Task: estimate the r²SCAN+rVV10 result for Sr5Ag6Te2 [R-3m, No. 166].
Answer: unit cell volume (hexagonal axes, 39 atoms) 1149 Å³ and volume per atom 29.46 Å³

Task: estimate the PBEsol result for In2Au4PBi [I4/mmm].
Answer: cell volume V 346.7 Å³ and number of formula units Z 2

Task: estimate the SOGGA result for HfAuF6 [Fm-3m].
Answer: cell volume 600.6 Å³, number of formula units Z 4 and volume per atom 18.77 Å³

Task: estimate the PBEsol result for Lu3TaO7 [C2221].
Answer: unit-cell volume 555.3 Å³, number of atoms in the cell 44 and volume per atom 12.62 Å³

Q: What does r2SCAN give for PbSb2O6 [P-31m, No. 162]?
A: The unit-cell volume is 131.2 Å³ and the number of formula units Z is 1.

Task: estimate the r2SCAN result for SnHgS2 [P-3m1].
Answer: volume of the unit cell 106.9 Å³ and number of formula units Z 1

Q: What does r2SCAN give for BaSrHfNbO6 [F-43m, No. 216]?
A: The unit cell volume is 554.8 Å³ and the number of formula units Z is 4.

Task: estimate the Stillinger-Weber (force field) result for Cd5SSe2Te2 [R3m, No. 160].
Answer: unit cell volume (hexagonal axes) 883.8 Å³ and number of formula units Z 3

Task: estimate the HSE06 result for Ba2Zn7Al [P-4m2].
Answer: unit cell volume 229.5 Å³ and number of atoms in the cell 10

Task: estimate the r2SCAN result for AuSn2Bi2 [C222, No. 21].
Answer: volume of the unit cell (Z = 4) 559.5 Å³ and volume per atom 27.97 Å³

Q: What does Stillinger-Weber (force field) give for Cd6Zn4Se2TeS7 [Pm, No. 6]?
A: The volume of the unit cell (20 atoms) is 479.9 Å³ and the volume per atom is 23.99 Å³.

Task: estimate the PBE+D3(BJ) result for SnGeBi4Te8 [Cm].
Answer: volume of the unit cell 904.7 Å³ and number of formula units Z 2

Q: What does r2SCAN give for GaAlN2 [C2/m, No. 12]?
A: The cell volume is 211.7 Å³ and the number of atoms in the cell is 24.

Q: What does rVV10 give for HfZr2S3Se3 [P3m1, No. 156]?
A: The cell volume V is 220.0 Å³ and the number of formula units Z is 1.

Q: What does N12 give for IrPt [P4/mmm, No. 123]?
A: The unit cell volume is 29.28 Å³, the number of formula units Z is 1 and the volume per atom is 14.64 Å³.

Q: What does r²SCAN+U give for Sr2VMoO6 [Cmmm, No. 65]?
A: The unit cell volume (Z = 4) is 487.2 Å³.